Computed values

Task: estimate the DFT-r2SCAN result for the (112) surface of NaCaBiO4 (Pnma).
Answer: surface ionization potential (IP) 5.71 eV

Task: estimate the DFT-r2SCAN result for Ca₂Rh₄ZnSb₃ (P4̄m2).
Answer: elastic stiffness constant C11 139 GPa, elastic stiffness constant C12 82.3 GPa, elastic stiffness constant C13 106 GPa, elastic stiffness constant C33 162 GPa, elastic stiffness constant C44 34.2 GPa and elastic stiffness constant C66 36.2 GPa

Q: What does rev-vdW-DF2 give for Cs₂Pd₃Se₄ (Fmmm)?
A: The ΔE_f is -0.72 eV atom⁻¹.

Task: estimate the DFT-r2SCAN result for Sc₅SbSe₅ (C2/m).
Answer: N(E_F) with SOC 0.37 per eV per atom

Q: What does mBEEF give for rhombohedral LaCuO₃?
A: The density of electronic states g(E) within roughly 0.4 eV on either side of the Fermi level is 0.249 states/eV per atom.

Task: estimate the DFT-r2SCAN result for TiNbIn (P6₃/mmc).
Answer: elastic stiffness constant C11 231 GPa, elastic stiffness constant C12 122 GPa, elastic stiffness constant C13 58.7 GPa, elastic stiffness constant C33 300 GPa and elastic stiffness constant C44 57.7 GPa

Q: What does r2SCAN+rVV10 give for BaAs₂Te₄ (Fdd2)?
A: The electron effective mass along [100] is 0.31 m_e, the electron effective mass along [001] is 0.42 m_e and the electron effective mass along b is 1.1 m_e.

Q: What does r2SCAN+U + SOC give for electrons in 2H-BaNiO₃ (P6₃/mmc)?
A: The thermoelectric power at 600 K and a carrier density of 1e+18 cm⁻³ is -820 μV K⁻¹, the thermoelectric power at 600 K and a carrier density of 1e+19 cm⁻³ is -621 μV K⁻¹, the thermoelectric power at 600 K and a carrier density of 1e+20 cm⁻³ is -424 μV K⁻¹ and the thermoelectric power at 600 K and a carrier density of 1e+21 cm⁻³ is -230 μV K⁻¹.

Task: estimate the DFT-r2SCAN result for cubic Laves phase PuNi₂.
Answer: volume-normalized absorption cross section of a small nanosphere in water (400–700 nm) 11 μm²/μm³ and volume-normalized absorption cross section of a small nanosphere in water (700–1350 nm) 3.1 μm²/μm³

Task: estimate the r2SCAN+rVV10 result for Ba2GdInSe5 (Cmc21) (at 600 K).
Answer: third-order force as a percentage of the second-order force for classical thermal displacements 28, 100 × τ_4ph⁻¹/τ_total⁻¹ for heat-carrying modes 12 and percentage of lattice thermal conductivity from wave-like tunnelling 17

Task: estimate the DFT-r2SCAN result for ZnSn4 (I4/mmm).
Answer: plasma frequency 8.87 eV, rms band velocity at the Fermi level 13.4 ×10⁵ m/s, interconnect figure of merit ρλ 8.78 ×10⁻¹⁶ Ω m², minimum plasma energy ħω_p 8.70 eV, max. plasma freq. 9.20 eV and resistivity–mean free path product along the best axis 8.11 ×10⁻¹⁶ Ω m²

Q: What does DFT-r2SCAN give for ZrNbSn (I4/mmm)?
A: The mean Bader effective charge Q_B of Zr is 1.29 e, the mean Bader effective charge Q_B of Nb is 0.26 e and the mean Bader effective charge Q_B of Sn is -1.55 e.

Task: estimate the r2SCAN+U result for TiNb3O6 (R-3).
Answer: F_vib(50 K) 68 meV/atom, F_vib(100 K) 68 meV/atom, F_vib(200 K) 61 meV/atom, F_vib(298 K) 47 meV/atom, F_vib(600 K) -31 meV/atom and F_vib(1000 K) -190 meV/atom

Q: What does r2SCAN+rVV10 give for Ba₂BiCdO₆ (Fm3̄m)?
A: The D_calc is 7.55 g/cc, the ΔE vs. competing phases is 64 meV/atom, the crystal binding energy relative to isolated atoms is 4.45 eV atom⁻¹ and the DOS at the Fermi level is 0.30 per eV per atom.

Q: What does DFT-r2SCAN give for a self-trapped hole in Li₂HfF₆ (P3̄1m)?
A: The energy gain upon self-trapping is 2.02 eV, the E_t − E_v is 4.58 eV, the energy cost of the lattice distortion is 2.56 eV and the hopping barrier is 0.14 eV.

Task: estimate the MACE-MPA-0 (machine-learned potential) result for an Al atom occupying a Sn lattice site (AlSn) (site 1 of 3) in Ba₂MgAg₃Sn₄ (C222) (on 1 of 12 sublattice sites).
Answer: substitution energy 0.38 eV